Computed values

Calculations on Sn2Cu5Mn (P4/mmm) with r2SCAN meta-GGA yield a stiffness coefficient c11 of 167 GPa, a stiffness coefficient c12 of 60.5 GPa, a stiffness coefficient c13 of 114 GPa, a stiffness coefficient c33 of 123 GPa, a stiffness coefficient c44 of 52.8 GPa and a stiffness coefficient c66 of 28.4 GPa.

With r2SCAN meta-GGA, we obtain for Al2Mg2Sr (I4/mmm) a stiffness coefficient c11 of 60.1 GPa, a stiffness coefficient c12 of 26.7 GPa, a stiffness coefficient c13 of 34.0 GPa, a stiffness coefficient c33 of 67.1 GPa, a stiffness coefficient c44 of 32.3 GPa and a stiffness coefficient c66 of 29.7 GPa.

Calculations on Ca3Sr5Te8 (R-3m) with r2SCAN+rVV10 yield a stiffness coefficient c11 of 69.0 GPa, a stiffness coefficient c12 of 19.4 GPa, a stiffness coefficient c13 of 26.6 GPa, a stiffness coefficient c33 of 62.2 GPa, a stiffness coefficient c44 of 32.3 GPa and a stiffness coefficient c14 of -10.3 GPa.

Calculations on InCs4Br5 (I4) with r2SCAN+rVV10 yield a stiffness coefficient c16 of -6.4 GPa.

Calculations on Cr8MnZn3Se16 (R3m) with r2SCAN meta-GGA yield a stiffness coefficient c11 of 129 GPa, a stiffness coefficient c12 of 54.3 GPa, a stiffness coefficient c13 of 49.0 GPa, a stiffness coefficient c33 of 134 GPa, a stiffness coefficient c44 of 31.8 GPa and a stiffness coefficient c14 of -7.6 GPa.

With r2SCAN+rVV10, we obtain for C16H18N2O (P-1) a stiffness coefficient c45 of 0.4 GPa, a stiffness coefficient c46 of 0.3 GPa and a stiffness coefficient c56 of 0.3 GPa.

With r2SCAN+U+rVV10, we obtain for In2Mn3F8 (C2/m) a stiffness coefficient c44 of 10.9 GPa, a stiffness coefficient c55 of 7.6 GPa, a stiffness coefficient c66 of 2.8 GPa, a stiffness coefficient c15 of -1.5 GPa, a stiffness coefficient c25 of -2.5 GPa and a stiffness coefficient c35 of -8.6 GPa.

With r2SCAN+rVV10, we obtain for LiRbCl2 (Cmcm) a stiffness coefficient c44 of 5.3 GPa, a stiffness coefficient c55 of 11.0 GPa and a stiffness coefficient c66 of 20.2 GPa.

Calculations on InAgSeS (Cc) with r2SCAN+rVV10 yield a stiffness coefficient c44 of 19.2 GPa, a stiffness coefficient c55 of 18.6 GPa, a stiffness coefficient c66 of 7.7 GPa, a stiffness coefficient c15 of -4.1 GPa, a stiffness coefficient c25 of -0.4 GPa and a stiffness coefficient c35 of -3.3 GPa.

Calculations on Bi5Pd2Sr5 (C2/m) with r2SCAN+rVV10 yield a stiffness coefficient c11 of 82.5 GPa, a stiffness coefficient c12 of 40.3 GPa, a stiffness coefficient c13 of 24.5 GPa, a stiffness coefficient c22 of 80.5 GPa, a stiffness coefficient c23 of 22.8 GPa and a stiffness coefficient c33 of 64.4 GPa.

With r2SCAN+rVV10, we obtain for Ga4MnMgSe8 (P-4) a stiffness coefficient c16 of 1.7 GPa.

Calculations on Y3Cu2Si4 (C2/m) with r2SCAN meta-GGA yield a stiffness coefficient c44 of 81.3 GPa, a stiffness coefficient c55 of 70.6 GPa, a stiffness coefficient c66 of 78.4 GPa, a stiffness coefficient c15 of -21.9 GPa, a stiffness coefficient c25 of -4.0 GPa and a stiffness coefficient c35 of -24.7 GPa.

With r2SCAN meta-GGA, we obtain for Zn4Sr3Si2 (C2/m) a stiffness coefficient c11 of 82.9 GPa, a stiffness coefficient c12 of 28.7 GPa, a stiffness coefficient c13 of 26.3 GPa, a stiffness coefficient c22 of 111 GPa, a stiffness coefficient c23 of 29.4 GPa and a stiffness coefficient c33 of 92.0 GPa.

With r2SCAN+rVV10 and r2SCAN, we obtain for BiO4I (Pca21) a stiffness coefficient c44 of 43.6 GPa, a stiffness coefficient c55 of 35.2 GPa and a stiffness coefficient c66 of 38.7 GPa.

With r2SCAN meta-GGA, we obtain for Ta2O5 (Cm) a stiffness coefficient c44 of 69.7 GPa, a stiffness coefficient c55 of 85.1 GPa, a stiffness coefficient c66 of 63.3 GPa, a stiffness coefficient c15 of -28.8 GPa, a stiffness coefficient c25 of 20.7 GPa and a stiffness coefficient c35 of -37.6 GPa.

Calculations on Bi2CaBa2 (Cmc21) with r2SCAN+rVV10 yield a stiffness coefficient c44 of 12.1 GPa, a stiffness coefficient c55 of 19.8 GPa and a stiffness coefficient c66 of 21.2 GPa.

Calculations on Pd8Ca (I4/mmm) with r2SCAN meta-GGA yield a stiffness coefficient c11 of 221 GPa, a stiffness coefficient c12 of 84.7 GPa, a stiffness coefficient c13 of 129 GPa, a stiffness coefficient c33 of 181 GPa, a stiffness coefficient c44 of 70.5 GPa and a stiffness coefficient c66 of 23.4 GPa.

Calculations on BaRhSbO6 (P312) with r2SCAN and HSE06 yield a stiffness coefficient c11 of 197 GPa, a stiffness coefficient c12 of 105 GPa, a stiffness coefficient c13 of 53.1 GPa, a stiffness coefficient c33 of 104 GPa, a stiffness coefficient c44 of 32.5 GPa and a stiffness coefficient c15 of 15.6 GPa.

With r2SCAN meta-GGA, we obtain for VKP2S7 (C2) a stiffness coefficient c44 of 4.5 GPa, a stiffness coefficient c55 of 6.2 GPa, a stiffness coefficient c66 of 17.8 GPa, a stiffness coefficient c15 of 4.0 GPa, a stiffness coefficient c25 of -2.3 GPa and a stiffness coefficient c35 of 0.3 GPa.

Calculations on CrTa2Se6 (C2/m) with r2SCAN+rVV10 yield a stiffness coefficient c44 of 33.1 GPa, a stiffness coefficient c55 of 32.3 GPa, a stiffness coefficient c66 of 24.4 GPa, a stiffness coefficient c15 of 10.8 GPa, a stiffness coefficient c25 of 6.6 GPa and a stiffness coefficient c35 of 24.5 GPa.

With r2SCAN meta-GGA, we obtain for Al2Sr3P4 (C2/c) a stiffness coefficient c11 of 104 GPa, a stiffness coefficient c12 of 26.5 GPa, a stiffness coefficient c13 of 36.8 GPa, a stiffness coefficient c22 of 129 GPa, a stiffness coefficient c23 of 29.4 GPa and a stiffness coefficient c33 of 87.7 GPa.

With r2SCAN meta-GGA, we obtain for Au5V (Cmmm) a stiffness coefficient c44 of 61.2 GPa, a stiffness coefficient c55 of 41.4 GPa and a stiffness coefficient c66 of 35.6 GPa.

Calculations on W3MgK4O12 (P-1) with r2SCAN meta-GGA yield a stiffness coefficient c11 of 40.9 GPa, a stiffness coefficient c12 of 16.0 GPa, a stiffness coefficient c13 of 17.7 GPa, a stiffness coefficient c22 of 54.4 GPa, a stiffness coefficient c23 of 25.8 GPa and a stiffness coefficient c33 of 53.9 GPa.

Calculations on CoMnLaGe2 (I-4m2) with r2SCAN meta-GGA yield a stiffness coefficient c11 of 171 GPa, a stiffness coefficient c12 of 40.7 GPa, a stiffness coefficient c13 of 61.0 GPa, a stiffness coefficient c33 of 152 GPa, a stiffness coefficient c44 of 82.4 GPa and a stiffness coefficient c66 of 68.4 GPa.

Calculations on NaAuGe (Imm2) with r2SCAN meta-GGA yield a stiffness coefficient c44 of 24.7 GPa, a stiffness coefficient c55 of 29.4 GPa and a stiffness coefficient c66 of 19.2 GPa.

Calculations on ZnV2O2F8 (P-1) with r2SCAN+rVV10 yield a stiffness coefficient c11 of 46.9 GPa, a stiffness coefficient c12 of 19.6 GPa, a stiffness coefficient c13 of 3.2 GPa, a stiffness coefficient c22 of 80.8 GPa, a stiffness coefficient c23 of 11.5 GPa and a stiffness coefficient c33 of 25.4 GPa.

Calculations on Cs2SiSe4 (C2/m) with r2SCAN+rVV10 yield a stiffness coefficient c46 of -0.8 GPa.

Calculations on PbKPS4 (Pnma) with r2SCAN+rVV10 yield a stiffness coefficient c11 of 38.6 GPa, a stiffness coefficient c12 of 12.7 GPa, a stiffness coefficient c13 of 20.6 GPa, a stiffness coefficient c22 of 56.0 GPa, a stiffness coefficient c23 of 12.6 GPa and a stiffness coefficient c33 of 30.1 GPa.

Calculations on Mg3Cu13 (P4mm) with r2SCAN meta-GGA yield a stiffness coefficient c11 of 154 GPa, a stiffness coefficient c12 of 105 GPa, a stiffness coefficient c13 of 105 GPa, a stiffness coefficient c33 of 159 GPa, a stiffness coefficient c44 of 84.2 GPa and a stiffness coefficient c66 of 78.9 GPa.

With r2SCAN+U, we obtain for rhodonite (MnSiO3) a stiffness coefficient c11 of 171 GPa, a stiffness coefficient c12 of 80.1 GPa, a stiffness coefficient c13 of 58.1 GPa, a stiffness coefficient c22 of 159 GPa, a stiffness coefficient c23 of 69.4 GPa and a stiffness coefficient c33 of 189 GPa.

With r2SCAN+U, we obtain for RbVF4·2H2O (C2/c) a stiffness coefficient c46 of 1.6 GPa.

With r2SCAN+U, we obtain for Ca2CoZrO6 (P21/c) a stiffness coefficient c44 of 99.6 GPa, a stiffness coefficient c55 of 83.2 GPa, a stiffness coefficient c66 of 95.8 GPa, a stiffness coefficient c15 of -0.5 GPa, a stiffness coefficient c25 of 3.4 GPa and a stiffness coefficient c35 of -3.1 GPa.